First-principles data

r²SCAN run on NbCu3Zn2 (P4/mmm) finished: distance to the convex hull = 58 meV/atom, cohesive energy = 3.57 eV/atom, total density of states (TDOS) at EF = 0.41 per eV per atom, bare linear specific-heat coefficient γb = 5.82 mJ/(mol K²), volumetric mass density = 8.66 g/cm^3
r²SCAN run on Sn₂Mg₆Ge (Immm, No. 71) finished: constant-volume heat capacity at 50 K = 55.8 J/(mol K), constant-volume heat capacity at 100 K = 135.9 J/(mol K), constant-volume heat capacity at 200 K = 194.4 J/(mol K), constant-volume heat capacity at 298 K = 209.7 J/(mol K), constant-volume heat capacity at 600 K = 220.5 J/(mol K), constant-volume heat capacity at 1000 K = 223.2 J/(mol K)
r²SCAN run on Hf2IrCu (P4/mmm) finished: distance to the convex hull = 62 meV/atom, cohesive energy = 6.54 eV/atom, total density of states (TDOS) at EF = 0.70 per eV per atom, bare linear specific-heat coefficient γb = 6.56 mJ/(mol K²), volumetric mass density = 14.89 g/cm^3, energy of formation including the spin-orbit interaction = -0.609 eV/atom
r2SCAN+U, harmonic, at constant volume run on VCuO₃ (Pnma, No. 62) finished: harmonic lattice specific heat at T = 298 K at the r²SCAN+U level = 95.0 J/(mol K)
r²SCAN run on GaRu₂CaP (I4mm, No. 107) finished: distance to the convex hull = 0.0 meV/atom, cohesive energy = 4.94 eV/atom, total density of states (TDOS) at EF = 0.34 per eV per atom, bare linear specific-heat coefficient γb = 4.00 mJ/(mol K²), volumetric mass density = 6.69 g/cm^3
r²SCAN run on InAu₄Pd (C2/m, No. 12) finished: distance to the convex hull = 20 meV/atom, cohesive energy = 3.55 eV/atom, total density of states (TDOS) at EF = 0.30 per eV per atom, bare linear specific-heat coefficient γb = 4.26 mJ/(mol K²), volumetric mass density = 15.91 g/cm^3, energy of formation including the spin-orbit interaction = -0.191 eV/atom
PET-OMat, harmonic, on a structure that the potential relaxed and DFT didn't run on TiInF₄ (C2/c, No. 15) finished: upper-to-lower edge frequency ratio of the lowest phonon band gap (machine-learning potential, 1 if no gap) = 1, zero-point vibrational energy (ZPVE) from a machine-learning interatomic potential = 39.6 meV/atom, vibrational entropy at 298 K from a machine-learning potential = 193.2 J/(mol K)
r2SCAN+rVV10 run on CsOH·3H₂O (P2₁/c, No. 14) finished: vib. entropy (50 K) = 37 J/(mol K), vib. entropy (100 K) = 82 J/(mol K), vib. entropy (200 K) = 148 J/(mol K), vib. entropy (298 K) = 198 J/(mol K), vib. entropy (600 K) = 314 J/(mol K), vib. entropy (1000 K) = 424 J/(mol K)
r²SCAN run on SrMg5P4 (P-3m1) finished: vib. entropy (50 K) = 16 J/(mol K), vib. entropy (100 K) = 69 J/(mol K), vib. entropy (200 K) = 180 J/(mol K), vib. entropy (298 K) = 265 J/(mol K), vib. entropy (600 K) = 429 J/(mol K), vib. entropy (1000 K) = 554 J/(mol K)
r²SCAN run on CoAsS (Pca21) finished: vib. entropy (50 K) = 1.8 J/(mol K), vib. entropy (100 K) = 12.3 J/(mol K), vib. entropy (200 K) = 41.4 J/(mol K), vib. entropy (298 K) = 65.4 J/(mol K), vib. entropy (600 K) = 113.7 J/(mol K), vib. entropy (1000 K) = 150.9 J/(mol K)
PBEsol+DMFT run on SnPd₂Ba (R3̄m, No. 166) finished: γ = 5.744 mJ/(mol K²)
r²SCAN run on InAg₂Ba₂ (C2/m, No. 12) finished: distance to the convex hull = 64 meV/atom, cohesive energy = 2.79 eV/atom, total density of states (TDOS) at EF = 0.53 per eV per atom, bare linear specific-heat coefficient γb = 6.20 mJ/(mol K²), volumetric mass density = 6.08 g/cm^3